DFT results

MACE-MPA-0 (machine-learned potential) predicts that CoCu3Al4 (P4/mmm) has a unit-cell volume (Z = 1) of 101.5 Å³.